DFT results

Task: estimate the r2SCAN result for Ge(As) (site 3 of 5) in monoclinic Ga7P2As5 (Cm) (1 in 10).
Answer: a-axis lattice constant 17.39 angstrom, b 3.934 angstrom, length of lattice vector c 9.727 angstrom, doped-site bond distance d_avg, averaged over the 4 nearest neighbours 2.430 angstrom and relative change in volume per atom 0.131 %

Task: estimate the r2SCAN result for orthorhombic TiWGe2Si2 (F222).
Answer: a-axis lattice constant 4.740 angstrom, b 8.555 angstrom, length of lattice vector c 8.634 angstrom, density ρ 8.216 g/cm3, average nearest-neighbor distance ⟨dNN⟩ 2.539 angstrom and mean bond length at the W site for 10-fold coordination 2.718 angstrom

Q: What does PBEsol give for Mg3La3Ir2Au (P31m)?
A: The a-axis lattice constant is 7.552 angstrom and the length of lattice vector c is 4.094 angstrom.

Task: estimate the r2SCAN result for monoclinic Pd3Se4 (C2/m).
Answer: a-axis lattice constant 12.85 angstrom, b 3.836 angstrom, length of lattice vector c 6.396 angstrom, density ρ 7.644 g/cm3, average nearest-neighbor distance ⟨dNN⟩ 2.548 angstrom and β (conventional cell) 118.9 °